{"formula": "ordered Cd₀.₂Zn₀.₈Te", "sg": "P3m1", "xc": "r²SCAN", "remark": "signs depend on the cell's orientation", "second-order nonlinear coefficient d33 [pm/V]": 66.6, "second-order nonlinear coefficient d31 [pm/V]": -22.0, "second-order nonlinear coefficient d22 [pm/V]": -1.24}